Simulation summary

compound  space group  method  result
Hf₂S₃O  P2₁  PBE  unit cell volume 229.7 Å³; number of atoms in the cell 12
yttrium borate  R-3c  r2SCAN+U  unit cell volume (hexagonal axes, Z = 6) 356.4 Å³
Sc₈Te₇S₅  C2  MACE-MPA-0 (machine-learned potential)  unit cell volume 1066 Å³; number of formula units Z 2
Ta₂Zr₂C₃Si  Imm2  r2SCAN  unit cell volume (16 atoms) 215.7 Å³
cubic Ti₂CuS₄  -  PBEsol  unit cell volume (Z = 8) 962.7 Å³
trilithium phosphate  I-42m  r2SCAN  unit cell volume (Z = 2) 152.9 Å³
PtPdIr₈  P4/m  PET-OMat-S (machine-learned potential)  unit cell volume (Z = 1) 146.7 Å³
AlIrCeH₂  P6₃/mmc  r2SCAN  unit cell volume (10 atoms) 139.5 Å³
MoSe2  P31m  r2SCAN+rVV10  unit cell volume 190.4 Å³; number of atoms in the cell 9
MoZr₄N₄  I4/m  r2SCAN  unit cell volume (18 atoms) 229.5 Å³
Mo₃Ta₄  R-3m  PBEsol  unit cell volume (hexagonal axes) 346.8 Å³; number of formula units Z 3; volume per atom 16.51 Å³
Pb2Sn2MgTe5  R3m  SevenNet-l3i5 (machine-learned potential)  unit cell volume (hexagonal axes, 30 atoms) 984.3 Å³; volume per atom 32.81 Å³
V8NiPd  Cmmm  HSE03  unit cell volume (20 atoms) 260.2 Å³
V2NiPt9  P4/mmm  r2SCAN  unit cell volume 175.2 Å³; number of atoms in the cell 12; volume per atom 14.60 Å³
ZrGe2N4  R3m  LDA  unit cell volume (hexagonal axes) 464.4 Å³; number of atoms in the cell 42
Y4Fe2Ga5  P2/m  r2SCAN  unit cell volume (Z = 1) 233.1 Å³; volume per atom 21.19 Å³